Simulation summary

crystal; symmetry; case; theory; remark; Seebeck coefficient at 900 K (doping 1e+18 per cm³) [μV/K]; Seebeck coefficient at 900 K (doping 1e+19 per cm³) [μV/K]; Seebeck coefficient at 900 K (doping 1e+20 per cm³) [μV/K]; Seebeck coefficient at 900 K (doping 1e+21 per cm³) [μV/K]
monoclinic lanthanum phosphate; -; valence-band holes; r²SCAN + spin-orbit coupling; -; 808; 610; 412; 217
tetragonal Cs3CdCl5; I4/mcm; electron transport; HSE06 + spin-orbit coupling; -; -553; -356; -172; -29
Sr3SiO; Imma; holes; r²SCAN + spin-orbit coupling; The undoped crystal's own electrons and holes change the coefficient by 10 μV/K or more up to 10¹⁸ per cm³ at 600 K and up to 10¹⁹ at 900 K, and the second set's often at heavier doping and lower temperature too. Those values hang on the gap, and on giving electrons and holes the same relaxation time. r2SCAN usually makes a gap too narrow. HSE06 gives these bands a gap of 0.58 eV; 63; 280; 203; 78
orthorhombic YTeO3(NO3); Cmce; valence-band holes; HSE06 + spin-orbit coupling; -; 761; 563; 365; 173